Li5Br4Cl (P3m1) by r2SCAN → electron density of states mass 0.54 m_e, effective density of conduction states at 300 K 9.9e+18 per cm³, distance to the next conduction band 0.17 eV, hole mass 3.0 m_e, hole density of states mass 3.0 m_e, effective density of valence states at 300 K 1.3e+20 per cm³
Bi3AsTe3 (P21/m) by r2SCAN+rVV10 → electron density of states mass 0.35 m_e, effective density of conduction states at 300 K 5.1e+18 per cm³, distance to the next conduction band 0.22 eV, hole mass 0.67 m_e, hole density of states mass 2.4 m_e, effective density of valence states at 300 K 9e+19 per cm³